Calculated properties

CoTi2S4 (space group C2/m) / PBEsol+DMFT / Sommerfeld coefficient: 18.599 mJ/(mol K²)
Ti4V2CN5 (space group P3m1) / PBEsol+DMFT / Sommerfeld coefficient: 11.68 mJ/(mol K²)
GeNi₂Si₃W₂ (space group #99), +4.5% shear deformation between [100] and [001] / PBEsol+DMFT / Sommerfeld coefficient: 14.112 mJ/(mol K²)
Hf₂Ru (space group #139) / PBEsol+DMFT / Sommerfeld coefficient: 6.837 mJ/(mol K²)
NbPtGe (space group P63mc) / PBEsol+DMFT / Sommerfeld coefficient: 7.617 mJ/(mol K²)
AgGa₂Pd₂Y (space group #164) / PBEsol+DMFT / Sommerfeld coefficient: 5.646 mJ/(mol K²)
S₆TaTiV (space group #156) / PBEsol+DMFT / Sommerfeld coefficient: 23.895 mJ/(mol K²)
CoGe₄Pt₇ (space group #6) / PBEsol+DMFT / Sommerfeld coefficient: 10.32 mJ/(mol K²)
Al₃Co₂Si (space group #224) / PBEsol+DMFT / Sommerfeld coefficient: 13.212 mJ/(mol K²)
Fe₄RhZr₅ (space group #123) / PBEsol+DMFT / Sommerfeld coefficient: 37.60 mJ/(mol K²)
MgNi3Ag2 (space group P-3m1), on the lattice of MgPd3Ag2 / PBEsol+DMFT / Sommerfeld coefficient: 18.006 mJ/(mol K²)
S₈SnTaTiV (space group #10) / PBEsol+DMFT / Sommerfeld coefficient: 58.91 mJ/(mol K²)
Nb3Fe (space group P4/mmm) / PBEsol+DMFT / Sommerfeld coefficient: 12.324 mJ/(mol K²)
TaNb2Co9 (space group R-3m), (0001) surface, 6.2 Å film / PBEsol+DMFT / Sommerfeld coefficient: 90.72 mJ/(mol K²)
Co4Al3Si (space group P4/mmm) / PBEsol+DMFT / Sommerfeld coefficient: 22.360 mJ/(mol K²)
CoW₂ (space group #69) / PBEsol+DMFT / Sommerfeld coefficient: 4.995 mJ/(mol K²)
Ag₂Se₆TiV₂ (space group #162) / PBEsol+DMFT / Sommerfeld coefficient: 89.13 mJ/(mol K²)
TiVN2 (space group P-3m1), 3 + 3 superlattice / PBEsol+DMFT / Sommerfeld coefficient: 12.372 mJ/(mol K²)
BaSrLa2Ti4O12 (space group I4/mmm) / PBEsol+DMFT / Sommerfeld coefficient: 21.74 mJ/(mol K²)
PtCo3Pd (space group Imm2), on the lattice of FeCo3Pd / PBEsol+DMFT / Sommerfeld coefficient: 72.55 mJ/(mol K²)
NiRuY₂Zn (space group #44), -1% equibiaxial strain in (001) / PBEsol+DMFT / Sommerfeld coefficient: 8.765 mJ/(mol K²)
NbS₈V₃ (space group #44) / PBEsol+DMFT / Sommerfeld coefficient: 44.81 mJ/(mol K²)
MoSiTa, (010)-oriented slab, film thickness ca. 12 Å, Miller indices {100} referred to the underlying tetragonal lattice / PBEsol+DMFT / Sommerfeld coefficient: 4.569 mJ/(mol K²)
AgCoTe₄ (space group #10) / PBEsol+DMFT / Sommerfeld coefficient: 6.906 mJ/(mol K²)